Calculated properties

| Formula | Space group | System | Theory | Electronic specific heat coefficient C_el/T [mJ/(mol K²)] | lab value |
|---|---|---|---|---|---|
| BaFe2SbAs | No. 107 | same cell size and shape as BaMn2SbAs | PBEsol+DMFT | 20.575 | - |
| Sr2VSe4 | No. 139 | - | PBEsol+DMFT | 32.249 | - |
| Na2NiO2 | No. 164 | - | PBEsol+DMFT | 17.280 | - |
| Mg3RhAg2 | No. 123 | (101) surface, film 9.1 angstroms in thickness | PBEsol+DMFT | 5.724 | - |
| Ti2Zr2N3 | No. 12 | - | PBEsol+DMFT | 6.622 | - |
| NbS2 | C2/m | - | PBEsol+DMFT | 5.409 | NbS2 (2H, P63/mmc): Sommerfeld coefficient 18 mJ/(mol K²) (approximate value) |
| Mo2Al3 | No. 139 | - | PBEsol+DMFT | 6.330 | - |
| Pt2NiAg3 | No. 12 | - | PBEsol+DMFT | 15.978 | - |
| CaRh2TlSn | No. 107 | at p = 5 GPa | PBEsol+DMFT | 4.930 | - |
| V2Sn | I4/mmm | -2% biaxial strain in the (100) plane | PBEsol+DMFT | 6.801 | - |
| CuNb2S5O | P1 | - | PBEsol+DMFT | 7.119 | - |
| BaPdSi3 | No. 107 | (100) surface, film 6.6 angstroms in thickness | PBEsol+DMFT | 5.455 | - |
| TaVCN | No. 186 | - | PBEsol+DMFT | 5.080 | - |
| Ti2CoPd | No. 123 | - | PBEsol+DMFT | 15.996 | - |
| MoIrCo2 | No. 38 | - | PBEsol+DMFT | 17.000 | - |
| Ni2AuZn | No. 12 | - | PBEsol+DMFT | 22.432 | - |
| LaCoPb | P4/nmm | - | PBEsol+DMFT | 31.38 | - |
| D022 titanium trialuminide (TiAl3) | - | - | PBEsol+DMFT | 4.448 | - |
| WCrSi2C4 | No. 156 | same cell size and shape as WMoSi2C4 | PBEsol+DMFT | 28.560 | - |
| Fe2IrAl3 | P4/mmm | (110) surface, 8.2 Å film | PBEsol+DMFT | 76.44 | - |
| rutile vanadium(IV) oxide (VO2) | No. 136 | shear strain of +1.5% between the [001] and [100] directions | PBEsol+DMFT | 20.502 | - |
| MnFe3N4 | No. 38 | - | PBEsol+DMFT | 29.832 | - |
| Ir7Ni | No. 225 | +3% [110] uniaxial strain | PBEsol+DMFT | 38.304 | - |
| Rh2Sn3Pb | Fmm2 | - | PBEsol+DMFT | 6.504 | - |
| Pd3Te2 | Cmcm | - | PBEsol+DMFT | 8.380 | - |
| γ-trititanium pentaoxide (Ti3O5) | - | - | PBEsol+DMFT | 17.560 | - |
| WCo3 | No. 139 | (100) surface, film 3.6 angstroms in thickness | PBEsol+DMFT | 33.336 | - |
| MgTi2O4 | Fd-3m | +1% uniaxial strain along [001] | PBEsol+DMFT | 20.496 | - |
| NiRhAl2 | No. 225 | - | PBEsol+DMFT | 6.116 | - |
| α-molybdenum diboride (MoB2) | - | - | PBEsol+DMFT | 4.092 | MoB2 (phase not stated): Sommerfeld coefficient 3.39 mJ/(mol K²) |
| Ta2NbB4 | No. 71 | - | PBEsol+DMFT | 4.578 | - |
| 1T-chromium disulfide (CrS2) | - | - | PBEsol+DMFT | 6.609 | - |